Computed values

| crystal | space group | theory | result |
|---|---|---|---|
| Zr4PN2 | #63 | DFT (r2SCAN) | unscreened plasma frequency 3.24 eV; √⟨v_F²⟩ 3.97 ×10⁵ m/s; ρλ 20.0 ×10⁻¹⁶ Ω m²; lowest plasma frequency ωp 2.63 eV; ħω_p (max) 3.97 eV; resistivity × MFP along the best axis 13.2 ×10⁻¹⁶ Ω m² |
| Y-Cu-Ga compound Y2Cu2Ga | #71 | DFT (r2SCAN) | unscreened plasma frequency 3.97 eV; √⟨v_F²⟩ 4.44 ×10⁵ m/s; ρλ 15.1 ×10⁻¹⁶ Ω m²; lowest plasma frequency ωp 3.24 eV; ħω_p (max) 4.45 eV; resistivity × MFP along the best axis 11.8 ×10⁻¹⁶ Ω m² |
| Ta6VPt | Pm-3 | DFT (r2SCAN) | unscreened plasma frequency 3.06 eV; √⟨v_F²⟩ 2.78 ×10⁵ m/s; ρλ 15.6 ×10⁻¹⁶ Ω m² |
| ordered Y2BiSb0.5As0.5 | #10 | r2SCAN+rVV10 | unscreened plasma frequency 1.98 eV; √⟨v_F²⟩ 6.05 ×10⁵ m/s; ρλ 78.5 ×10⁻¹⁶ Ω m²; lowest plasma frequency ωp 1.86 eV; ħω_p (max) 2.19 eV; resistivity × MFP along the best axis 65.3 ×10⁻¹⁶ Ω m² |
| zirconium indium boride (Zr3InB) | #221 | DFT (r2SCAN) | unscreened plasma frequency 3.41 eV; √⟨v_F²⟩ 4.00 ×10⁵ m/s; ρλ 17.4 ×10⁻¹⁶ Ω m² |
| CsCl-type MgPd | #221 | DFT (r2SCAN) | unscreened plasma frequency 7.84 eV; √⟨v_F²⟩ 9.66 ×10⁵ m/s; ρλ 8.01 ×10⁻¹⁶ Ω m² |
| TiCoRhGa | F-43m | DFT (r2SCAN) | unscreened plasma frequency 2.99 eV; √⟨v_F²⟩ 3.76 ×10⁵ m/s; ρλ 21.8 ×10⁻¹⁶ Ω m² |
| calcium platinum antimonide (Ca3Pt2Sb3) | #63 | DFT (r2SCAN) | unscreened plasma frequency 2.76 eV; √⟨v_F²⟩ 5.25 ×10⁵ m/s; ρλ 36.1 ×10⁻¹⁶ Ω m²; lowest plasma frequency ωp 2.32 eV; ħω_p (max) 3.42 eV; resistivity × MFP along the best axis 25.3 ×10⁻¹⁶ Ω m² |